Within r2SCAN, a neutral Ge vacancy defect (Vac$_{Ge}$) in FeMnGe [P$\bar{3}$m1, No. 164] (Ge-rich) is found to have a unrelaxed formation energy of 2.22 eV and a change of net moment of 1.6 μB.
A neutral Mo vacancy defect (Vac$_{Mo}$) in double perovskite MoMgBa$_2$O$_6$ (Mo-rich) was studied in r2SCAN, where its unrelaxed formation energy equals 18.30 eV and its change of net moment equals 2 μB.
Within r2SCAN, a neutral F vacancy in MgZr2F10 [C2/c] (site 8f at 0.09 0.22 0.06, F-rich) is found to have a unrelaxed formation energy of 6.21 eV and a change of net moment of 1 μB.
A neutral Zr vacancy defect (Vac$_{Zr}$) in Zr$_3$SiO$_8$ [I$\bar{4}$2m, No. 121] (site 4d at 0 0.5 0.25, Zr-rich) was studied in r2SCAN, where its unrelaxed formation energy equals 18.17 eV and its change of net moment equals 2 μB.